{"compound": "Cs4Pm3TmS8", "space_group": "R-3m", "method": "r2SCAN+rVV10", "distance between the nearest thulium and sulfur atoms [Å]": 2.75, "distance between the nearest promethium and sulfur atoms [Å]": 2.83, "distance between the nearest cesium and sulfur atoms [Å]": 3.46}
{"compound": "In2Se3", "space_group": "R-3c", "method": "r2SCAN+rVV10", "distance between the nearest indium and selenium atoms [Å]": 2.69}
{"compound": "Rb2AgLuF6", "space_group": "Fm-3m", "method": "DFT-r2SCAN", "distance between the nearest lutetium and fluorine atoms [Å]": 2.12, "distance between the nearest silver and fluorine atoms [Å]": 2.40, "distance between the nearest rubidium and fluorine atoms [Å]": 3.20}
{"compound": "Cs3HI2", "space_group": "P-3m1", "method": "r2SCAN+rVV10", "distance between the nearest cesium and hydrogen atoms [Å]": 3.32, "distance between the nearest cesium and iodine atoms [Å]": 3.79}
{"compound": "LaPdAuSi2", "space_group": "I-4m2", "method": "DFT-r2SCAN", "Si–Si nearest-neighbor distance [Å]": 2.38, "distance between the nearest gold and silicon atoms [Å]": 2.54, "distance between the nearest palladium and silicon atoms [Å]": 2.54, "distance between the nearest lanthanum and silicon atoms [Å]": 3.28}
{"compound": "AuVS2", "space_group": "P63/mmc", "method": "DFT-r2SCAN", "distance between the nearest gold and sulfur atoms [Å]": 2.33, "distance between the nearest vanadium and sulfur atoms [Å]": 2.36}
{"compound": "SrVGe3", "space_group": "P63/mmc", "method": "DFT-r2SCAN", "distance between the nearest vanadium and germanium atoms [Å]": 2.56, "distance between the nearest strontium and germanium atoms [Å]": 3.14}
{"compound": "KCe2S6", "space_group": "Immm", "method": "r2SCAN+rVV10", "S–S nearest-neighbor distance [Å]": 2.08, "distance between the nearest cerium and sulfur atoms [Å]": 2.80, "distance between the nearest potassium and sulfur atoms [Å]": 3.30}
{"compound": "La2CuInSe4", "space_group": "Cmcm", "method": "r2SCAN+rVV10", "distance between the nearest copper and selenium atoms [Å]": 2.46, "distance between the nearest lanthanum and selenium atoms [Å]": 2.92, "distance between the nearest indium and selenium atoms [Å]": 3.27}
{"compound": "W7Mo5", "space_group": "C2/m", "method": "DFT-r2SCAN", "Mo–Mo nearest-neighbor distance [Å]": 2.74, "distance between the nearest tungsten and molybdenum atoms [Å]": 2.74}
{"compound": "NiI2F2", "space_group": "Cmmm", "method": "r2SCAN+U+rVV10", "distance between the nearest nickel and fluorine atoms [Å]": 1.81, "distance between the nearest nickel and iodine atoms [Å]": 2.78}
{"compound": "C12H22Se2Si2", "space_group": "P-1", "method": "r2SCAN+rVV10", "distance between the nearest carbon and hydrogen atoms [Å]": 1.08, "C–C nearest-neighbor distance [Å]": 1.39, "distance between the nearest silicon and carbon atoms [Å]": 1.86, "distance between the nearest carbon and selenium atoms [Å]": 1.93}
{"compound": "Mg2Ir5B2P", "space_group": "P4/mbm", "method": "DFT-r2SCAN", "distance between the nearest iridium and boron atoms [Å]": 2.17, "distance between the nearest iridium and phosphorus atoms [Å]": 2.52, "distance between the nearest magnesium and boron atoms [Å]": 2.62}
{"compound": "K2Na2HgAs2", "space_group": "R-3m", "method": "r2SCAN+rVV10", "distance between the nearest mercury and arsenic atoms [Å]": 2.47, "distance between the nearest sodium and arsenic atoms [Å]": 3.15, "distance between the nearest potassium and arsenic atoms [Å]": 3.27}
{"compound": "RbGeVTe3", "space_group": "P21/m", "method": "r2SCAN+rVV10", "distance between the nearest germanium and tellurium atoms [Å]": 2.64, "distance between the nearest vanadium and tellurium atoms [Å]": 2.65, "distance between the nearest rubidium and germanium atoms [Å]": 3.52}
{"compound": "Rb2BiAuCl6", "space_group": "P1", "method": "r2SCAN+rVV10", "distance between the nearest gold and chlorine atoms [Å]": 2.28, "distance between the nearest bismuth and chlorine atoms [Å]": 2.57, "distance between the nearest rubidium and chlorine atoms [Å]": 3.25}
{"compound": "CaInGaF6", "space_group": "P312", "method": "DFT-r2SCAN", "distance between the nearest gallium and fluorine atoms [Å]": 1.90, "distance between the nearest calcium and fluorine atoms [Å]": 2.26, "distance between the nearest indium and fluorine atoms [Å]": 2.76}
{"compound": "Ca3Au2Ge3", "space_group": "Cmcm", "method": "DFT-r2SCAN", "Ge–Ge nearest-neighbor distance [Å]": 2.51, "distance between the nearest gold and germanium atoms [Å]": 2.60, "distance between the nearest calcium and germanium atoms [Å]": 3.10}
{"compound": "CsHg(SO4)2", "space_group": "P-3", "method": "DFT-r2SCAN", "distance between the nearest sulfur and oxygen atoms [Å]": 1.46, "distance between the nearest mercury and oxygen atoms [Å]": 2.30, "distance between the nearest cesium and oxygen atoms [Å]": 3.13}
{"compound": "SrFe2Si2", "space_group": "Fddd", "method": "DFT-r2SCAN", "distance between the nearest iron and silicon atoms [Å]": 2.30, "distance between the nearest strontium and silicon atoms [Å]": 3.17}
{"compound": "Zn12Sn", "space_group": "I4/mmm", "method": "DFT-r2SCAN", "Zn–Zn nearest-neighbor distance [Å]": 2.57, "distance between the nearest zinc and tin atoms [Å]": 3.15}
{"compound": "LiGa3I4", "space_group": "I4/mmm", "method": "r2SCAN+rVV10", "distance between the nearest lithium and iodine atoms [Å]": 2.97, "distance between the nearest gallium and iodine atoms [Å]": 3.18}
{"compound": "LiScF4", "space_group": "I41/a", "method": "DFT-r2SCAN", "distance between the nearest lithium and fluorine atoms [Å]": 1.86, "distance between the nearest scandium and fluorine atoms [Å]": 2.09}
{"compound": "NbAu2Zn3", "space_group": "P4/mmm", "method": "DFT-r2SCAN", "distance between the nearest gold and zinc atoms [Å]": 2.75, "distance between the nearest niobium and zinc atoms [Å]": 2.83}